Calculated properties

We ran r2SCAN on BaYAu2Ge2 [P-3m1, trigonal] and found that its (V_xx − V_yy)/V_zz at the Ge site is 0.00. When NiRhPt [I4mm, tetragonal] is calculated with r2SCAN, the (V_xx − V_yy)/V_zz at the Ni site is 0.00, the rhodium electric field gradient (V_zz) is -0.67 ×10²¹ V/m² and the (V_xx − V_yy)/V_zz at the Rh site is 0.00. We ran r2SCAN on TaIr2Zn [I4/mmm, tetragonal] and found that its (V_xx − V_yy)/V_zz at the Ta site is 0.00, its zinc electric field gradient (V_zz) is 0.16 ×10²¹ V/m² and its (V_xx − V_yy)/V_zz at the Zn site is 0.00. When PdPtTe3 [R-3m, rhombohedral] is calculated with r2SCAN+rVV10, the (V_xx − V_yy)/V_zz at the Pd site is 0.00. We ran r2SCAN on WPd6Au [P4/mmm] and found that its (V_xx − V_yy)/V_zz at the W site is 0.00. When NbPtCu [P-6m2, hexagonal] is calculated with r2SCAN, the (V_xx − V_yy)/V_zz at the Nb site is 0.00, the magnitude of the Nb quadrupole coupling constant is 10.7 MHz, the highest ν_NQR(Nb) is 1.79 MHz, the copper electric field gradient (V_zz) is 5.27 ×10²¹ V/m² and the (V_xx − V_yy)/V_zz at the Cu site is 0.00. We ran r2SCAN on TaRu2Pt [P4/mmm, tetragonal] and found that its (V_xx − V_yy)/V_zz at the Ta site is 0.00. We ran r2SCAN on CoNi4Ir [P-1, triclinic] and found that its (V_xx − V_yy)/V_zz at the Co site is 0.94. We ran r2SCAN+rVV10 on BaY2O2 [I4/mmm, tetragonal] and found that its (V_xx − V_yy)/V_zz at the O site is 0.00. We ran r2SCAN on Ir2TaAl [P4/mmm] and found that its (V_xx − V_yy)/V_zz at the Ta site is 0.00, its aluminum electric field gradient (V_zz) is -0.20 ×10²¹ V/m² and its (V_xx − V_yy)/V_zz at the Al site is 0.00. When LaPtZnGe2 [I-4m2] is calculated with r2SCAN, the (V_xx − V_yy)/V_zz at the La site is 0.00, the zinc electric field gradient (V_zz) is -2.06 ×10²¹ V/m² and the (V_xx − V_yy)/V_zz at the Zn site is 0.00. We ran r2SCAN on WPt2Ag [P4/mmm] and found that its (V_xx − V_yy)/V_zz at the W site is 0.00, its silver electric field gradient (V_zz) is 2.79 ×10²¹ V/m² and its (V_xx − V_yy)/V_zz at the Ag site is 0.00.